compound; space group; case; theory; remark; result; experimental value
P63mc CdBr2(0001) [4H polytype] on F-43m ZnS(110); -; -; r2SCAN+rVV10; -; "work per unit area to separate the interface into two free surfaces 0.18 J m-2; d_min (film–substrate) 3.48 angstrom; potential step due to the interface dipole -0.09 eV"; -
ZrTi₁₁O₂₄; Cm; -; HSE06; -; theoretical band gap E_g 4.44 eV; -
Ag2MgSnS4; P-42m; holes; r2SCAN+SOC; The undoped crystal's own electrons and holes change the coefficient by 10 μV/K or more up to 10¹⁹ per cm³ at 900 K, and the second set's often at heavier doping and lower temperature too. Those values hang on the gap, and on giving electrons and holes the same relaxation time. r2SCAN usually makes a gap too narrow. HSE06 gives these bands a gap of 1.58 eV; "Seebeck coefficient at 600 K and a carrier concentration of 1e+18 cm⁻³ 724 uV/K; Seebeck coefficient at 600 K and a carrier concentration of 1e+19 cm⁻³ 527 uV/K; Seebeck coefficient at 600 K and a carrier concentration of 1e+20 cm⁻³ 333 uV/K; Seebeck coefficient at 600 K and a carrier concentration of 1e+21 cm⁻³ 164 uV/K"; -
La5Ti4RuO18; R3; -; r2SCANh; -; theoretical band gap E_g 2.06 eV; -
CaVP₂O₇; P1̄; -; r2SCAN+U; -; "largest atom-resolved magnetic moment 2.31 Bohr magnetons; magnetization 0.00 T; energy change from FM to the most stable non-FM ordering -7 meV per magnetic atom"; -
film of Fe (110) [Im3̄m] on ZnTe (110) [F4̄3m]; -; -; r2SCAN+rVV10 with HSE06 band edges; this method failed a lab check: a barrier's change between two metals on one substrate; "E_c − E_F at the interface 0.821 eV; E_F − E_v at the interface 1.21 eV"; -
Sr₃Pd₈Cu; R3m; -; r²SCAN; -; electronic density of states at the Fermi level N(E_F) 0.51 per eV per atom; -
Fe₃B₇O₁₄; Cc; -; r2SCAN+U and HSE06; signs depend on the cell's orientation; "piezoelectric modulus d11 -0.9 pC/N; piezoelectric modulus d12 0.6 pC/N; piezoelectric modulus d13 -0.3 pC/N; piezoelectric modulus d15 0.2 pC/N; piezoelectric modulus d24 -0.1 pC/N; piezoelectric modulus d26 1.2 pC/N"; -
Ba2MnSbO6; Fm-3m; -; r²SCAN; -; "Curie temperature 390 K; molecular-field ordering temperature 507 K; paramagnetic Curie–Weiss temperature 507 K; energy span of the magnon dispersion 97 meV"; -
Hf2ZrGaN; Cmcm; -; r²SCAN; -; volume per atom 16.6 Å^3/atom; -
Th2Mn2Si2C; C2/m; -; r²SCAN; -; "occupied Si 3p band centre relative to E_F -2.93 eV; C 2p orbital occupancy per atom 3.2; occupied C 2p band centre relative to E_F -3.29 eV"; -
Sr₂MgTeO₆; C2/m; -; r2SCAN shifted to the HSE06 gap; -; "refractive index in the long-wavelength limit 1.83; ion-clamped dielectric constant 3.36; real part of the complex refractive index at 589 nm 1.86; Δn (long-wavelength limit) 0.008; optical birefringence at 589 nm 0.008; Abbe coefficient 52"; -
CuGa3P2Se2; P-4m2; neutral Ga vacancy; r²SCAN; -; net magnetic moment of the vacancy supercell relative to the pristine supercell 0.00 Bohr magnetons; -
Ca2Ir2InGe3; Cm; -; r²SCAN; -; worst-axis ρ_0λ 28.0 ×10⁻¹⁶ Ω m²; -
Mg₄SSeTe₂; P4̄m2; -; HSE06; -; theoretical band gap E_g 2.69 eV; -
hcp Ar; -; -; HSE06+BSE; -; "E_B of the lowest-lying direct exciton 2.458 eV; lowest bright exciton energy 7.733 eV; index of refraction n at a wavelength of 589 nm accounting for electron-hole attraction 1.381"; Ar (solid, Fm-3m): exciton binding energy 2.36 eV (depends on the exciton model applied), refractive index 1.29 (at 488 nm, 60 K)